Computed values

[r2SCAN] B2 YRh (Pm-3m): net magnetic moment = 0.00 μB/formula unit
[r2SCAN+rVV10] Sc2VO5 (Cmc21, No. 36) (remark: the magnetic order is undecided): net magnetic moment = 0.00 μB/formula unit
[r2SCANh] BaBi2O6 (Pmma, No. 51): net magnetic moment = 0.00 μB/formula unit
[PBE] Mn2Ni3Au3 (P-4m2) (remark: another spin order may be lower): net magnetic moment = 9.31 μB/formula unit
[HSEsol] La15AuO24 (I4/m): net magnetic moment = 0.00 μB/formula unit
[PBE] Nb4NiB5 (Cmcm, No. 63): net magnetic moment = 0.00 μB/formula unit
[r2SCAN] cubic Laves phase GdIr2: net magnetic moment = 7.1 μB/formula unit
[PBE] MnZr2Al (Fm-3m, No. 225): net magnetic moment = 0.11 μB/formula unit
[PBE] Ni3ZnC (Pm-3m, No. 221): net magnetic moment = 0.00 μB/formula unit
[r2SCAN] LaCo2C2 (P4/mbm, No. 127): net magnetic moment = 0.00 μB/formula unit
[r2SCAN+rVV10] BaPb(CO3)2 (R3m, No. 160): net magnetic moment = 0.00 μB/formula unit
[PBE] SmPtSi3 (Fmm2, No. 42) (remark: doubtful: the pseudopotential, basis or grid may have caused an error; another spin order may be lower): net magnetic moment = 5.60 μB/formula unit
[r2SCAN] KMg2AlS4 (I-42m): net magnetic moment = 0.00 μB/formula unit
[HSE06] MnCo3Pd (Imm2, No. 44) (remark: doubtful: the result may owe much to the strain of another method's geometry; another spin order may be lower): net magnetic moment = 9.96 μB/formula unit
[r2SCAN+U] YCoMnF7 (P21/c, No. 14): net magnetic moment = 0.00 μB/formula unit
[r2SCAN] Ti3VPt4Si4 (P-43m, No. 215): net magnetic moment = 1.00 μB/formula unit
[r2SCAN+rVV10] LiBiPo2 (R-3m, No. 166): net magnetic moment = 0.00 μB/formula unit
[HSE06] NiAs-type MgTe: net magnetic moment = 0.00 μB/formula unit
[r2SCAN] NH4In4I5 (P-4, No. 81): net magnetic moment = 0.00 μB/formula unit
[HSE06] VCu3 (P63/mmc, No. 194): net magnetic moment = 0.00 μB/formula unit
[HSEsol] Bi3GeS6 (R-3, No. 148): net magnetic moment = 0.00 μB/formula unit
[r2SCAN+rVV10] Cs3CePa3Se8 (R-3m, No. 166): net magnetic moment = 6.0 μB/formula unit
[r2SCAN+rVV10] GeNbCl8 (Cmmm, No. 65): net magnetic moment = 0.00 μB/formula unit
[HSEsol] Mn4FeNi5 (C2/m) (remark: another spin order may be lower): net magnetic moment = 24.08 μB/formula unit
[r2SCAN] YRhIrSi2 (P4/nmm, No. 129): net magnetic moment = 0.00 μB/formula unit
[PBEsol] Ni3Pd4Ga (Im-3m, No. 229): net magnetic moment = 0.00 μB/formula unit
[r2SCAN] V2C (P-31m, No. 162): net magnetic moment = 0.00 μB/formula unit
[r2SCAN] Ba2CaZn2 (I4/mmm) (remark: the magnetic order is undecided): net magnetic moment = 0.22 μB/formula unit
[r2SCAN+U] LiFeO2 (Imma, No. 74): net magnetic moment = 0.00 μB/formula unit
[r2SCAN+rVV10] KLu2Te6 (P4mm, No. 99): net magnetic moment = 0.00 μB/formula unit
[r2SCAN] BaPt3Sb2 (P-3m1, No. 164): net magnetic moment = 0.00 μB/formula unit
[HSEsol] Ca2VO4 (Pbam, No. 55): net magnetic moment = 1.00 μB/formula unit